1. SrHBr in P4/nmm: r2SCAN meta-GGA phonon contribution to the Helmholtz free energy (T = 50 K) 65 meV per atom, phonon contribution to the Helmholtz free energy (T = 100 K) 60 meV per atom, phonon contribution to the Helmholtz free energy (T = 200 K) 41 meV per atom, phonon contribution to the Helmholtz free energy (T = 298 K) 14 meV per atom, phonon contribution to the Helmholtz free energy (T = 600 K) -104 meV per atom, phonon contribution to the Helmholtz free energy (T = 1000 K) -316 meV per atom
2. HfV4S8 in P6_3/mmc: r2SCAN meta-GGA phonon contribution to the Helmholtz free energy (T = 50 K) 49 meV per atom, phonon contribution to the Helmholtz free energy (T = 100 K) 47 meV per atom, phonon contribution to the Helmholtz free energy (T = 200 K) 37 meV per atom, phonon contribution to the Helmholtz free energy (T = 298 K) 17 meV per atom, phonon contribution to the Helmholtz free energy (T = 600 K) -83 meV per atom, phonon contribution to the Helmholtz free energy (T = 1000 K) -273 meV per atom
3. Mg4MnTe4S in I-4: r2SCAN+rVV10 phonon contribution to the Helmholtz free energy (T = 50 K) 30 meV per atom, phonon contribution to the Helmholtz free energy (T = 100 K) 25 meV per atom, phonon contribution to the Helmholtz free energy (T = 200 K) 3 meV per atom, phonon contribution to the Helmholtz free energy (T = 298 K) -29 meV per atom, phonon contribution to the Helmholtz free energy (T = 600 K) -171 meV per atom, phonon contribution to the Helmholtz free energy (T = 1000 K) -419 meV per atom
4. stannite-type Cu2MnGeTe4: r2SCAN+rVV10 phonon contribution to the Helmholtz free energy (T = 50 K) 23 meV per atom, phonon contribution to the Helmholtz free energy (T = 100 K) 17 meV per atom, phonon contribution to the Helmholtz free energy (T = 200 K) -9 meV per atom, phonon contribution to the Helmholtz free energy (T = 298 K) -46 meV per atom, phonon contribution to the Helmholtz free energy (T = 600 K) -203 meV per atom, phonon contribution to the Helmholtz free energy (T = 1000 K) -472 meV per atom